DFT results

| Crystal | Symmetry | Method | Result |
|---|---|---|---|
| intermetallic Ni3Ag6Sn2Bi | P3m1 | PET-OMat-S (machine-learned potential) | cell volume V (Z = 1) 216.3 Å³; volume per atom 18.03 Å³ |
| intermetallic CoCu | Amm2 | r2SCAN | cell volume (Z = 6) 134.7 Å³ |
| La4O5 | I4/m | r2SCAN | unit-cell volume 331.4 Å³; number of atoms in the cell 18 |
| YInSTe | R3m | HSE06 | volume of the conventional unit cell (hexagonal axes, 12 atoms) 369.8 Å³; volume per atom 30.81 Å³ |